- LiBaScF6 (space group P-31c): DFT-HSE06 theoretical minimum direct band gap 9.45 eV, theoretical band gap in the presence of spin-orbit coupling 9.43 eV
- K2O8W (space group R-3c, #167): DFT-r2SCAN theoretical minimum direct band gap 2.95 eV, theoretical band gap in the presence of spin-orbit coupling 2.93 eV
- CsHoK2O8P2 (space group P-3m1, #164): DFT-HSE06 (remark: 4f levels left out) theoretical minimum direct band gap 6.95 eV
- CsHgTe (space group Immm): DFT-HSE06 theoretical minimum direct band gap 1.04 eV, theoretical band gap in the presence of spin-orbit coupling 0.99 eV, theoretical lowest direct bandgap including spin-orbit interaction 0.99 eV
- potassium lithium copper bromide KLiCuBr4 (space group P-1, #2): DFT-HSE06 theoretical minimum direct band gap 2.09 eV
- double perovskite NdO6SbSr2: DFT-HSE06 (remark: 4f levels left out) theoretical minimum direct band gap 5.71 eV, theoretical band gap in the presence of spin-orbit coupling 5.53 eV, theoretical lowest direct bandgap including spin-orbit interaction 5.71 eV
- sodium scandium chromium telluride Na3ScCr2Te6 (space group C2/m, #12): DFT-HSE06 theoretical minimum direct band gap 1.05 eV, theoretical band gap in the presence of spin-orbit coupling 0.61 eV
- Br2Cs2I4Zr (space group C2/m, #12): DFT-HSE06 theoretical minimum direct band gap 2.89 eV, theoretical band gap in the presence of spin-orbit coupling 2.65 eV, theoretical lowest direct bandgap including spin-orbit interaction 2.68 eV